DFT results

When monoclinic K$_{2}$TeF$_{7}$ (C2/c, No. 15) is calculated with r²SCAN, the field gradient Vzz (K) is 1.50 ×10²¹ V/m², the field gradient's asymmetry (K) is 0.67, the quadrupole coupling size (K) is 2.18 MHz, the highest NQR line (K) is 1.17 MHz, the field gradient Vzz (Te) is 4.07 ×10²¹ V/m² and the field gradient's asymmetry (Te) is 0.48.
We ran Boltzmann equation in r²SCAN on cubic Li$_{3}$HTe (Pm$\bar{3}$m, No. 221) (temperature: 300) and found that its mean lattice thermal conductivity at 300 K by the Boltzmann equation in r2SCAN is 2.16 W/(m K), its lattice thermal conductivity in its worst direction at 300 K by the Boltzmann equation in r2SCAN is 2.16 W/(m K), its ratio of the best direction's lattice thermal conductivity to the worst's at 300 K by the Boltzmann equation in r2SCAN is 1.00, its mean width of the phonons, as a share of their frequency, at 300 K by the Boltzmann equation in r2SCAN is 7.50 % and its share of the lattice thermal conductivity that is tunnelling between modes at 300 K by the Boltzmann equation in r2SCAN is 14.00 %.
When antimony incorporated on the silicon sublattice in cubic Ru$_{2}$HfSi (Fm$\bar{3}$m, No. 225) (under the most favorable growth conditions for the defect) is calculated with r²SCAN with HSE06 band edges, the formation energy with Fermi level at valence band top (charge +1) is 0.36 eV and the formation energy with Fermi level at valence band top (charge 0) is 1.19 eV.
When hexagonal Zr$_{3}$Ni$_{2}$RhZn$_{3}$ (P$\bar{6}$2m, No. 189) is calculated with r²SCAN, the electrons per atom (filled shells, Zr 4d) is 3.3, the band centre from the Fermi level (filled shells, Zr 4d) is -2.27 eV, the electrons per atom (filled shells, Ni 3d) is 8.8, the band centre from the Fermi level (filled shells, Ni 3d) is -2.28 eV, the electrons per atom (filled shells, Rh 4d) is 8.6 and the band centre from the Fermi level (filled shells, Rh 4d) is -2.68 eV.
When monoclinic LaP$_{5}$ (lanthanum pentaphosphide) (P2$_{1}$/m, No. 11) is calculated with r²SCAN, the mean electron effective mass is 0.76 electron masses.
When tetragonal Bi$_{2}$OS$_{2}$ (P4/nmm, No. 129) (under biaxial strain of +3% in the (110) plane, other dimensions fixed) is calculated with r²SCAN+D3(BJ) (remark: without LO-TO splitting), the highest zone-center phonon frequency is 466 cm⁻¹.
We ran r²SCAN on TaNbFe (Ima2) and found that its mean Bader basin volume (Ta) is 17.0 Å³, its mean Bader basin volume (Nb) is 15.8 Å³ and its mean Bader basin volume (Fe) is 14.6 Å³.
When the 155Gd Mössbauer spectrum of KGdPo2 (R-3m) is calculated with r²SCAN+rVV10, the isomer shift against a source in SmPd3 (Gd) is 0.54 mm/s, the quadrupole coupling (Gd) is -0.02 mm/s, the field gradient Vzz (Gd) is -0.044 ×10²¹ V/m² and the field gradient's asymmetry (Gd) is 0.61.
We ran r²SCAN+rVV10 on monoclinic C$_{23}$H$_{38}$N$_{2}$O (C2, No. 5) and found that its volume is 7.8 Å³ per atom.
When indium incorporated on the silver sublattice in rhombohedral AgNCO (R$\bar{3}$, No. 148) (1-in-6 replacement) is calculated with HSE06, the calculated widest gap near the Fermi level is 3.745 eV and the calculated gap between filled and empty levels is 3.745 eV.
We ran r²SCAN+rVV10 on melt-quenched amorphous Ge$_{5}$S$_{81}$Te$_{14}$ (remark: a learned potential made the glass; its conductivities tend to be high) and found that its Cahill-Pohl minimum thermal conductivity at 300 K is 0.28 W/(m K), its Cahill-Pohl minimum thermal conductivity at high temperature is 0.29 W/(m K), its longitudinal speed of sound is 2.35 km/s and its transverse speed of sound is 1.20 km/s.
When rhombohedral In$_{2}$Ga$_{17}$ (R$\bar{3}$m, No. 166) is calculated with r²SCAN, the plasma frequency is 6.56 eV, the rms Fermi velocity is 9.01 ×10⁵ m/s, the resistivity times mean free path is 11.0 ×10⁻¹⁶ Ω m², the lowest plasma frequency is 6.55 eV, the highest plasma frequency is 6.59 eV and the resistivity times mean free path along best axis is 10.8 ×10⁻¹⁶ Ω m².
We ran r²SCAN+U on monoclinic LuMnF$_{7}$ (P2$_{1}$/m, No. 11) and found that its quadrupole coupling size (Mn) is 19.1 MHz and its highest NQR line (Mn) is 5.71 MHz.
We ran r²SCAN+rVV10 on triclinic InAsSe$_{3}$S (P1, No. 1) and found that its elastic constant (C45) is -0.2 GPa, its elastic constant (C46) is 0.0 GPa and its elastic constant (C56) is 1.9 GPa.
When rhombohedral Ti$_{3}$MoN$_{4}$ (R$\bar{3}$m, No. 166) (under biaxial strain of +3% in the (0001) plane, other dimensions fixed) is calculated with r²SCAN, the density of states within about 0.2 eV of the Fermi level is 0.504 states/eV per atom, the energy relative to the unstrained cell is 34.10 meV/atom and the mean in-plane stress, positive in tension is 18.16 GPa.
When tetragonal ZnMoF$_{6}$ (P4/mmm, No. 123) (P4/mmm site ordering, fraction of unlike pairs = 33%) is calculated with PBEsol, the volume is 16.2 Å³ per atom.
When tetragonal Pd$_{14}$SnTe (P4/mmm, No. 123) is calculated with r²SCAN, the permittivity at 633 nm (ε1) is -9.2 and the permittivity at 633 nm (ε2) is 20.
We ran r²SCAN on the (100) surface of orthorhombic MgZn$_{3}$O$_{4}$ (Pmc2$_{1}$, No. 26) and found that its surface energy is 1.27 J/m².
We ran r²SCAN on KScMo2O8 (P-3m1) and found that its gap slope with pressure is 6.5 meV/GPa, its calculated gap slope with log volume is -0.21 eV, its calculated least direct gap slope with log volume is -0.21 eV and its hydrostatic bulk modulus is 31.7 GPa.
When BaIrRhO6 (P312) (+1% uniaxial strain along [0001]) is calculated with PBEsol, the lowest optical phonon at the zone centre (negative if imaginary) is 81.95 cm⁻¹.
When Si vacancy in Ag2CdSiS4 (Pmn21) is calculated with HSE06 (remark: further charges may be stable), the transition level above valence band (+2/+1) is 0.78 eV, the transition level below conduction band (+2/+1) is 1.43 eV, the transition level above valence band (+1/0) is 0.87 eV, the transition level below conduction band (+1/0) is 1.33 eV, the transition level above valence band (0/-2) is 1.14 eV and the transition level below conduction band (0/-2) is 1.06 eV.
We ran r²SCAN with HSE06 band edges on Be in contact with BeTe(001) (remark: this method failed a lab check: a barrier's change between two contacts on one III–V crystal; this method failed a lab check: a barrier's change between two nitrides or other such compounds on Si or Ge) and found that its electron barrier is 1.49 eV and its hole barrier is 0.922 eV.
When monoclinic Ba$_{2}$GaSbO (P2$_{1}$/m, No. 11) is calculated with r²SCAN + spin-orbit coupling (remark: The undoped crystal's own electrons and holes change the coefficient by 10 μV/K or more up to 10¹⁹ per cm³ at 600 K and up to 10²⁰ at 900 K, and the second set's often at heavier doping and lower temperature too. Those values, of which some even have their sign reversed, hang on the gap, and on giving electrons and holes the same relaxation time. r2SCAN usually makes a gap too narrow. HSE06 gives these bands a gap of 0.51 eV), the undoped Seebeck coefficient with scattering by density of states (300 K) is -575 μV/K, the undoped Seebeck coefficient with scattering by density of states (600 K) is -303 μV/K and the undoped Seebeck coefficient with scattering by density of states (900 K) is -209 μV/K.
When trigonal BaCaPd$_{2}$Ga$_{2}$ (P$\bar{3}$m1, No. 164) is calculated with r²SCAN, the interband ε2 (0.5 eV) is 57, the interband ε2 (0.75 eV) is 26, the interband ε2 (1 eV) is 19, the interband ε2 (1.25 eV) is 28, the interband ε2 (1.5 eV) is 22 and the interband ε2 (2 eV) is 7.8.
We ran r²SCAN on rhombohedral Hf$_{3}$Zr$_{4}$TiN$_{8}$ (R$\bar{3}$m, No. 166) and found that its states at the Fermi level is 0.34 per eV per atom.
When RbNa2Au3As2 (R-3m) is calculated with HSE06, the calculated least direct gap is 0.65 eV, the calculated band gap with spin-orbit coupling is 0.36 eV and the calculated least direct gap with spin-orbit coupling is 0.36 eV.
We ran r²SCAN+rVV10 on Na3IrCl7 (Cm) and found that its effective density of valence states at 300 K is 8.1e+19 per cm³ and its distance to the next valence band of its spin is 0.02 eV.
We ran r²SCAN on Ba3Cu (P4/mmm) and found that its interband ε2 (3 eV) is 5.5 and its interband ε2 (5 eV) is 3.0.
When tetragonal RbKMg$_{2}$Sb$_{2}$ (P4mm, No. 99) is calculated with PBEsol (remark: doubtful), the mean electronic relative permittivity is 7.757 and the long-wavelength refractive index (mean over directions) is 2.785.
We ran PBEsol on trigonal InAl$_{5}$As$_{3}$P$_{3}$ (P3m1, No. 156) (biaxial ε$_{∥}$ = -2%, (0001) plane) (remark: without LO-TO splitting) and found that its highest zone-center phonon frequency is 461 cm⁻¹.
When SrGaO(BO3) (Pbam) is calculated with r²SCAN, the largest Pockels coefficient is 0.00 pm/V, the largest n3r is 0.00 pm/V and the largest n3r over the permittivity along the field is 0.00 pm/V.
When rhombohedral ThOsH$_{6}$ (R$\bar{3}$m, No. 166) is calculated with r²SCAN, the lowest optical phonon at the zone centre (negative if imaginary) is 62.56 cm⁻¹, the mean electronic relative permittivity is 8.197, the long-wavelength refractive index (mean over directions) is 2.863 and the birefringence (extraordinary less ordinary index) is 0.091.